Computed values

[r2SCAN meta-GGA] SrFe2Ga9 (space group P6/mmm): formation energy = -0.21 eV per atom
[RPA@r2SCAN] ordered Mo0.5W0.5SiC2 (space group P3m1): formation energy = 0.21 eV per atom